Computed values

With r²SCAN+rVV10, we obtain for Cu3In3SiSe8 [P-4, tetragonal] a bulk modulus K of 54 GPa.
With BEEF-vdW, we obtain for SrNiAuZn2 [Cmcm, orthorhombic] a bulk modulus K of 58 GPa.